First-principles data

According to PET-MAD-S 1.6 (machine-learned potential), trigonal SrHg₂P₂ (P3̄m1, trigonal) has a unit cell volume (5 atoms) of 121.6 Å³.

At the GGA-PBEsol level, tetragonal AgAl₃ (P4/nmm, tetragonal) shows a conventional cell volume of 129.9 Å³, a number of atoms in the cell of 8 and a volume per atom of 16.24 Å³.